Simulation summary

crystal	space group	functional	result
tetragonal Np2Se5	P42/nmc	r2SCAN	reflectivity at 450 nm 27 %; reflectivity at 550 nm 26 %; reflectivity at 633 nm 41 %; reflectivity at 650 nm 44 %
monoclinic RaAgBr3	C2/m	r2SCAN+rVV10	cell volume per atom 34.3 Å³/atom